DFT results

With the RPA on the bulk modulus (on r2SCAN's orbitals), we obtain for delta-SnAu a random phase approximation (RPA) bulk modulus B of 91.4 GPa.